Simulation summary

compound, method, remark, energy of formation [eV/atom], observed
ferroelectric orthorhombic hafnium oxide, revTPSS, doubtful: it includes the strain energy of another functional's geometry, -3.5, HfO2 (phase not stated): formation enthalpy = -1140 kJ/mol (293 K)